DFT results

DFT (r2SCAN) gives orthorhombic Ag3Sb in No. 59 a unit-cell volume (8 atoms) of 155.7 Å³.

DFT (r2SCAN) gives HoCo3O6 in C2/m a unit-cell volume (20 atoms) of 212.8 Å³.

PET-OMAD-S (machine-learned potential) gives Ru2SiGe in Fm-3m a unit-cell volume of 206.1 Å³ and a number of formula units Z of 4.

r2SCAN+rVV10 gives orthorhombic Cs2O in No. 62 a unit-cell volume (12 atoms) of 387.1 Å³ and a volume per atom of 32.26 Å³.

HSE12s predicts that tetragonal ScSbSe in No. 139 has a unit-cell volume of 274.1 Å³, a number of atoms in the cell of 12 and a volume per atom of 22.84 Å³.

PET-OMat-S (machine-learned potential) gives Ga2PAs in R3m a unit-cell volume (hexagonal axes) of 535.2 Å³ and a number of atoms in the cell of 24.

hybrid DFT (HSE06) gives triclinic PdSi3P2 in No. 1 a unit-cell volume (Z = 2) of 203.6 Å³.

DFT (r2SCAN) predicts that cubic TiIr4Zn3 in No. 229 has a unit-cell volume (Z = 2) of 220.5 Å³.